(10-10) ZnZr2C surface (No. 194) by r2SCAN meta-GGA -> work function 3.25 eV
(150) CrB-type TaB surface by GGA-PBEsol -> work function 4.66 eV; vs experiment: TaB (Cmcm): work function 2.89 eV
(001) MnY3B7 surface (No. 63), top layer Y, then B by r2SCAN meta-GGA -> work function 2.94 eV
Fe4PtNi, (110) film, about 8 Å thick (on the ordered crystal's own axes) by r2SCAN meta-GGA -> work function 4.96 eV
(0001) GaCuFe surface (No. 194) by r2SCAN meta-GGA -> work function 4.08 eV
(10-11) Pd3La7 surface (No. 186), top layer Pd, then 3 La and 2 La by r2SCAN meta-GGA -> work function 2.88 eV
(0001) Cr2Al2Te5 surface (No. 194) by r2SCAN+rVV10 -> work function 3.50 eV
(101) Pr5GeSi2 surface (No. 140), top layer Pr, then Pr and Si by r2SCAN meta-GGA -> work function 2.70 eV
(100) PtZnCaGe2 surface (No. 119), 4.2 Å film by HSE06 hybrid DFT -> work function 3.68 eV
(110) AlIrTcTa surface (No. 216), 6.5 Å film by HSE06 hybrid DFT -> work function 4.66 eV
(001) NpB12 surface (No. 225), 11.1 Å film by HSE06 hybrid DFT -> work function 5.03 eV
NbP2 (C2/m), (001) surface, ending in half a plane of P over Nb by r2SCAN meta-GGA -> work function 4.30 eV
(110) Os3PaB surface (No. 221) by r2SCAN meta-GGA -> work function 4.46 eV
SrAg2InGe (Imm2), (103) surface, ending in 2 Ag over Sr by r2SCAN meta-GGA -> work function 3.66 eV
TiNi2Al5, (100) film, about 8 Å thick (on the ordered crystal's own axes) by r2SCAN meta-GGA -> work function 4.56 eV
(170) Mo4Ta5B2 surface (No. 65) by r2SCAN meta-GGA -> work function 4.52 eV